First-principles data

Within r2SCAN meta-GGA, cubic Mn-Rh-Bi compound MnRh2Bi (Fm-3m, #225) is found to have a largest local moment of 4.18 μB, a saturation magnetisation μ_0M_s of 1.02 T, an absolute DOS spin polarization at EF of 13 % and an energy of the lowest non-ferromagnetic order relative to the ferromagnetic state of 51 meV per magnetic atom.
Within r2SCAN meta-GGA, cubic Sc-Cu-Zn-Al compound ScCuZnAl (F-43m, #216) is found to have a mass density of 5.47 g/cm3, a decomposition energy (negative if stable) of 18 meV atom⁻¹, an energy of cohesion of 3.65 eV/atom and a Fermi-level density of states of 0.28 per eV per atom.
Within r2SCAN meta-GGA, hexagonal La-Rh-Au compound La3RhAu5 (P-62m, #189) is found to have a mass density of 11.55 g/cm3, a decomposition energy (negative if stable) of 37 meV atom⁻¹, an energy of cohesion of 4.64 eV/atom and a Fermi-level density of states of 0.67 per eV per atom.
NaMgPO4 (Pca21) was studied in r²SCAN+rVV10, where its formation enthalpy equals -2.66 eV/atom.
Within DD-RSH-CAM with spin-orbit coupling, cubic CsPbF3 (Pm-3m) is found to have a calculated energy band gap of 4.57 eV.
Within r2SCAN meta-GGA, trigonal sodium manganese nickel phosphide (NaMnNi2P2) (P-3m1, #164) is found to have an atomic volume of 14.9 A^3/atom.
Within PBE+D3(BJ), 2H-SnS2 is found to have an effective mass of electrons of 0.38 m0.
Within HSE06 hybrid DFT, TlLaO2 (R-3m) is found to have a calculated direct gap Eg^dir of 2.84 eV.
Within r2SCAN meta-GGA, tetragonal K-Mg-Pd compound K2MgPd2 (P4/nmm, #129) is found to have a mass density of 2.80 g/cm3, a decomposition energy (negative if stable) of 51 meV atom⁻¹, an energy of cohesion of 2.62 eV/atom and a Fermi-level density of states of 0.40 per eV per atom.
beta-CdUO4 was studied in DD-r²SCANH with spin-orbit coupling, where its difference between the lowest direct and fundamental band gaps (E_dir − Eg) in DD-r2SCANH equals 0.05 eV.
B2 CsCl (at p = 6 GPa) was studied in DFT (PBEsol), where its a equals 3.818 Å, its mass density equals 5.024 g/cm3, its mean distance to the closest neighbouring atom equals 3.306 Å, its shortest Cl nearest-neighbour distance equals 3.306 Å, its largest Cl–ligand distance in the first coordination shell equals 3.306 Å and its volume strain εV equals -17.54 %. Experiment gives CsCl (Pm-3m) at ambient pressure a = 4.12 Å and a density of 3.95 g/cm³.
Within spin-polarised G₀W₀@r²SCAN (with PBEsol+U's spin-orbit coupling added), monoclinic manganese iron oxide (MnFeO2) (C2/m, #12) (start: r²SCAN) is found to have a conduction band edge spin splitting (r2SCAN+G0W0 with SOC) of 0.00 eV and an energy of the lowest unoccupied d level above the conduction band minimum (G0W0 on r2SCAN, with SOC) of 0.77 eV.
Within HSE06 hybrid DFT, Zn4PtO5 (P42/mmc) is found to have a calculated energy band gap of 0.43 eV.
Within r2SCAN meta-GGA, NiAs-type BaO is found to have a mass density of 6.20 g/cm3 and an energy of cohesion of 5.18 eV/atom. As measured, BaO (Fm-3m) has a cohesive energy of 5.09 eV per atom. As measured, BaO (rock salt, Fm-3m) has a density of 6.001 g/cm³ (296 K, X-ray density).
Within AM05, R-phase BiFeO3 (remark: not the ground state) is found to have a calculated energy band gap of 0.00 eV.
Within r2SCAN meta-GGA, trigonal tantalum manganese carbide (Ta3Mn3C) (P-31m, #162) is found to have a magnetic moment of 0.00 μB/atom.